Task: estimate the r2SCAN+rVV10 result for orthorhombic AlGaN₂ (010) on a cubic tantalum nitride (100) substrate (remark: this method missed its lab check).
Answer: bulk-crystal DC dielectric constant of the film material in the thickness direction 8.62 and bulk electronic dielectric constant of the film material normal to the interface 4.74

Task: estimate the r2SCAN+rVV10 result for cubic boron nitride (110) on an α-Al (110) substrate (remark: this method missed its lab check).
Answer: bulk-crystal DC dielectric constant of the film material in the thickness direction 6.94 and bulk electronic dielectric constant of the film material normal to the interface 4.47